Within r2SCAN+D3(BJ)+SOC, Ca2LaTaO6 (C2/m, no. 12) is found to have an average volume per atom of 14.1 Å³/atom.
Within r2SCAN meta-GGA, V3Co5 (Cmmm, no. 65) is found to have an average volume per atom of 11.7 Å³/atom.
ordered Sn0.25Ge0.75S0.5Se1.5 (Pm, no. 6) was studied in BEEF-vdW, where its average volume per atom equals 25.8 Å³/atom.
Within r2SCAN+rVV10, PdPBr3 (C2/m) is found to have an average volume per atom of 29.8 Å³/atom.
Within r2SCAN meta-GGA, BaMg2H6 (P4/mmm, no. 123) is found to have an average volume per atom of 13.8 Å³/atom.
Pt5Ag (Cmmm, no. 65) was studied in DFT (PBEsol), where its average volume per atom equals 15.2 Å³/atom.
Within r2SCAN+rVV10, Ta2BS (P63/mmc) is found to have an average volume per atom of 13.9 Å³/atom.
Ti2Ag (I4/mmm, no. 139) was studied in SCAN, where its average volume per atom equals 16.9 Å³/atom.
Within PET-MAD-S 1.6 (machine-learned potential), LaAgSb2 (P4/nmm, no. 129) is found to have an average volume per atom of 26.7 Å³/atom.
Within r2SCAN+rVV10, Pd5As3 (Pm) is found to have an average volume per atom of 15.8 Å³/atom.
NdGdS3 (Cmcm, no. 63) was studied in r2SCAN meta-GGA, where its average volume per atom equals 24.3 Å³/atom.
Sr3Zn2P4 (C2/m, no. 12) was studied in r2SCAN meta-GGA, where its average volume per atom equals 22.9 Å³/atom.